Calculations on scacchite (manganous chloride) with SCAN (remark: in its own antiferromagnetic order) yield a net magnetization of 0.0 μ_B/atom.
Calculations on tetragonal Sc$_{5}$Se$_{4}$Si [I4/m] with r2SCAN yield a ρ$_{a}$(300 K) of 33 μΩ cm and a ρ$_{c}$(300 K) of 21 μΩ cm.
Calculations on monoclinic strontium dialuminate [C2/c] (temperature: 600 K) with r2SCAN yield a median mean free path of heat carriers of 19 nm, a median group velocity of heat-carrying phonons of 3.4 km s⁻¹ and a median relaxation time τ of the heat carriers of 4.9 ps.
With r2SCAN, we obtain for orthorhombic AsGa$_{3}$N$_{2}$ [Cmc2$_{1}$] a softest optical mode frequency at q = 0 (negative if unstable) of 102.3 cm-1.
Calculations on Cs₂AgAlAs₂ [Ibam] with r²SCAN+rVV10 yield an abs(C$_{Q}$) for As of 18.8 MHz and a highest NQR transition frequency for As of 9.50 MHz.
Calculations on rhombohedral AmCe$_{6}$O$_{12}$ [R$\bar{3}$] with r²SCAN+U (remark: Two compounds that might be among its lowest competing phases, Ce15AmO24 (structure by analogy, space group C2, with 40 atoms in its primitive cell) and Ce5Am11O24 (structure by analogy, space group P1, with 40 atoms in its primitive cell), went uncalculated, so the energy above the hull may be too low) yield a formation energy relative to the convex hull of 3 meV per atom.
Calculations on Li on Mg's site in MgHgS2 [P3m1] (in the growth that favours it most) with r²SCAN with HSE06 band edges yield a formation energy with the Fermi level at midgap of 0.25 eV.
Calculations on cubic Al$_{2}$OTi$_{3}$ [P4$_{1}$32] with r2SCAN yield a temperature coefficient of resistivity at 300 K of 0.42 % per K, an electrical resistivity at 77 K of 7.5 μΩ cm, a 8 nm wire resistivity at 300 K along the best of three axes of 160 μΩ cm, a current-weighted average electron MFP ⟨ℓ⟩ at 300 K of 4.1 nm, a Drude scattering time τ at 300 K of 18 fs and a carrier thermal conductivity at 300 K according to the Wiedemann–Franz law of 6.9 W m-1 K-1.